Calculated properties

Calculations on a C_i center in β-Si3N4 with r²SCAN with HSE06 band edges yield a transition level above valence band (+4/+3) of 0.12 eV, a transition level below conduction band (+4/+3) of 5.65 eV, a transition level above valence band (+3/+2) of 0.48 eV, a transition level below conduction band (+3/+2) of 5.29 eV, a transition level above valence band (+2/+1) of 0.88 eV and a transition level below conduction band (+2/+1) of 4.89 eV.
Calculations on Ba2AgGa [P2_1/m] with r²SCAN yield an absorption of a small sphere in water (400 to 700 nm) of 28 μm²/μm³ and an absorption of a small sphere in water (700 to 1350 nm) of 6.9 μm²/μm³.
With r²SCAN, we obtain for BaAl2Ge [Pmmn] a density of 4.39 g/cm³, an energy above competing phases of 51 meV/atom, a cohesive energy of 3.68 eV/atom and a states at Fermi level of 0.31 per eV per atom.
Calculations on BaHCl(001) (P4/nmm) grown on Ge(100) (Fd-3m) with r²SCAN+rVV10 yield a work of separation of 0.420 J/m², a shortest distance across of 2.57 Å and an interface dipole of -0.801 eV.
With rVV10, we obtain for NbMn2Te6 [C2/m] (+1.6% biaxial strain in the (010) plane) a net magnetic moment of 0.47 μB/atom.
With MS2, we obtain for Zn2Al [Fm-3m] a density of states within about 0.2 eV of the Fermi level of 0.322 states/eV per atom and a mean Fermi velocity of 12.58 10⁵ m/s.
With HSE12s, we obtain for Mn2N [P6_3/mmc] ((0001) in-plane biaxial strain of +3.6%) a lowest optical phonon at the zone centre (negative if imaginary) of 118.5 cm⁻¹.
Calculations on NbRu3P2 [Pmc2_1] with r²SCAN yield a calculated band gap of 0.00 eV.
Calculations on NbW7 [P4/mmm] with r²SCAN yield a resistivity times mean free path along worst axis of 13.5 ×10⁻¹⁶ Ω m².
With r²SCAN+U, we obtain for MnPo2O6 [P2_1/c] an electrons per atom (filled shells, Mn 3d) of 4.8, a band centre from the valence band top (filled shells, Mn 3d) of -3.75 eV, an electrons per atom (filled shells, Po 6p) of 1.7, a band centre from the valence band top (filled shells, Po 6p) of -4.09 eV, an electrons per atom (filled shells, O 2p) of 4.9 and a band centre from the valence band top (filled shells, O 2p) of -2.48 eV.
Calculations on MnPtCu2 [I4/mmm] with MGGAC yield a calculated band gap of 0.00 eV.
Calculations on MgHf3Ni8 [R3m] with r²SCAN yield a plasma frequency of 2.46 eV, a rms Fermi velocity of 2.40 ×10⁵ m/s, a resistivity times mean free path of 22.0 ×10⁻¹⁶ Ω m², a lowest plasma frequency of 2.46 eV, a highest plasma frequency of 2.48 eV and a resistivity times mean free path along best axis of 21.2 ×10⁻¹⁶ Ω m².